Simulation summary

When Sr2Pt6GeSi (C2/m) is calculated with DFT-r2SCAN, the abs(C_Q) for Ge is 45.8 MHz, the highest-frequency Ge NQR line is 7.60 MHz and the principal EFG component V_zz at the Si site is -3.71 ×10²¹ V/m².
When MnNiNd2O6 double perovskite is calculated with r²SCAN+U, the average QTAIM atomic volume of Nd is 15.5 Å3, the average QTAIM atomic volume of Ni is 8.1 Å3, the average QTAIM atomic volume of Mn is 6.5 Å3 and the average QTAIM atomic volume of O is 11.4 Å3.
We ran DFT-r2SCAN on MoV6(3-1-21) (R-3) and found that its electron work function is 4.00 eV.
We ran r²SCAN+rVV10 on NiV2S6 (C2/m) and found that its abs(C_Q) for V is 2.89 MHz and its highest-frequency V NQR line is 0.618 MHz.
We ran DFT-r2SCAN on neutral Va_Sn in Sn2Cu2Sr (C2/m) (Sn-rich) and found that its E_form is 1.92 eV.
We ran HSE06 + SOC on free holes in ZrPbO3 (Amm2) and found that its Seebeck coefficient at 600 K and a carrier concentration of 1e+18 cm⁻³ is 538 uV/K, its Seebeck coefficient at 600 K and a carrier concentration of 1e+19 cm⁻³ is 342 uV/K, its Seebeck coefficient at 600 K and a carrier concentration of 1e+20 cm⁻³ is 166 uV/K and its Seebeck coefficient at 600 K and a carrier concentration of 1e+21 cm⁻³ is 97 uV/K.
When Va_Ge in MgGeTe2 (R-3m) is calculated with r²SCAN+rVV10 with HSE06 band edges (remark: further charges may be stable; Its formation energy is below zero at every Fermi level, so either the crystal takes up this defect in bulk, or a competing phase that would limit it isn't listed), the acceptor ionization energy (−/0) is 0.00 eV, the (−/0) acceptor level below the conduction band is 0.63 eV, the (2−/−) double acceptor level above the valence band is 0.00 eV and the (2−/−) double acceptor level below the conduction band is 0.62 eV.
We ran r²SCAN + SOC on FeNiAl2 (Fm-3m) and found that its MAE density is -0.068 MJ/m³ and its E_MAE is -0.020 meV per magnetic atom.
When Sn2Co3Hf2 (R3m) is calculated with DFT-r2SCAN, the enthalpy of formation is -0.38 eV atom⁻¹.
We ran r²SCAN+U on TaLiO2 (P63/mmc) and found that its bulk modulus B is 176 GPa.
When Zn3Ni2La4 (P2/m) is calculated with DFT-r2SCAN, the principal EFG component V_zz at the Ni site is 6.22 ×10²¹ V/m², the quadrupole asymmetry parameter for nickel is 0.58, the abs(C_Q) for Ni is 24.3 MHz and the highest-frequency Ni NQR line is 12.8 MHz.
When Ni2PtB (Cmcm) is calculated with DFT-r2SCAN, the bulk modulus B is 245 GPa.
We ran r²SCAN+rVV10 with HSE06 band edges on Na_W in 2H-WSe2 (in the growth that favours it most) and found that its defect formation energy at the valence band maximum (q = 0) is 3.98 eV, its defect formation energy at the valence band maximum (q = -1) is 4.45 eV, its defect formation energy at the valence band maximum (q = -2) is 5.36 eV and its defect formation energy at the valence band maximum (q = -3) is 6.95 eV.
When NpBa2Tl3Te6 (C2/m) is calculated with r²SCAN+rVV10, the net spin moment is 0.00 μB/atom.
We ran r²SCAN+U on NiMnIn2O6 (P21/c) and found that its average QTAIM atomic volume of Ni is 8.4 Å3, its average QTAIM atomic volume of Mn is 6.6 Å3, its average QTAIM atomic volume of In is 11.3 Å3 and its average QTAIM atomic volume of O is 11.1 Å3.
We ran DFT-r2SCAN on Pd3S(110) (Cmcm) (outermost layer Pd, subsurface S, Pd and 2 Pd) and found that its mean in-plane tensile surface stress is 1.3 N/m.